[r2SCAN+rVV10] Ag2AlSnTe4 in I-4: magnetic polarization J = 0.011 T, Fermi-level spin polarization = -5 %
[r2SCAN+U] Ca2CrZrO6 in #14: magnetic polarization J = 0.20 T
[r2SCAN+rVV10] CsNiPu2Se4 in #63: magnetic polarization J = 0.47 T, Fermi-level spin polarization = 100 %
[DFT (r2SCAN)] Fr2PuF6 in #164: magnetic polarization J = 0.24 T
[DFT (r2SCAN)] Zr2Co5AlB2 in #127: magnetic polarization J = 0.16 T, Fermi-level spin polarization = 65 %
[DFT (r2SCAN)] pyrochlore Y2Rh2O7: magnetic polarization J = 0.18 T, Fermi-level spin polarization = -100 %
[DFT (r2SCAN)] YCo2Ga2B in #123: magnetic polarization J = 0.24 T, Fermi-level spin polarization = 31 %
[r2SCAN+rVV10] LiCeI4 in P2/m: magnetic polarization J = 0.050 T